First-principles data

| Formula | Symmetry | Case | Method | Remark | Highest zone-center phonon frequency [cm-1] |
|---|---|---|---|---|---|
| Be₃ZnSeTe₃ | No. 6 | under biaxial strain of -2% in the (100) plane | PET-OMAD-S (machine-learned potential) | without LO-TO splitting | 541 |
| LaSF | No. 129 | - | PBEsol | without LO-TO splitting | 335 |
| Mn2Pd3Ni3 | Pmmm | - | PBEsol | without LO-TO splitting | 262 |
| calcium cobalt scandium oxide (Ca₆Co₃ScO₁₂) | No. 5 | - | r2SCAN+U | without LO-TO splitting | 653 |
| Sr2Sb2O5 | Pnma | - | r2SCAN | without LO-TO splitting | 731 |
| MgInBr₂Cl | No. 123 | +3% [110] uniaxial strain | PBEsol | without LO-TO splitting | 352 |
| thallium cobalt chloride (TlCoCl₃) | No. 194 | under biaxial strain of -0.8% in the (101̄0) plane | PBEsol | without LO-TO splitting | 276 |
| silver rhodium fluoride (Ag₂RhF₈) | No. 12 | - | r2SCAN | has imaginary modes; without LO-TO splitting | 586 |
| PbHg3Te4 | R3m | - | PET-OMAD-S (machine-learned potential) | without LO-TO splitting | 134 |
| KSnFI₂ | No. 11 | under biaxial strain of +3% in the (001) plane | rVV10 | without LO-TO splitting | 368 |
| CdZn₄Se₂Te₃ | No. 160 | -1% [11̄00] uniaxial strain | PET-OMat-S (machine-learned potential) | without LO-TO splitting | 213 |
| Ba₃As₂S₈ | No. 164 | - | r2SCAN+rVV10 | has imaginary modes; without LO-TO splitting | 459 |
| CsHoSiS₄ | No. 19 | - | r2SCAN+rVV10 | without LO-TO splitting | 572 |
| lithium copper lead chloride (LiCuPb₂Cl₆) | No. 146 | - | SevenNet-l3i5 (machine-learned potential) | without LO-TO splitting | 259 |
| B2 CoAl | No. 221 | sheared by +4.5% between the [001] and [110] axes | LDA | without LO-TO splitting | 387 |
| La₆NiGe₂S₁₄ | No. 143 | - | r2SCAN | without LO-TO splitting | 426 |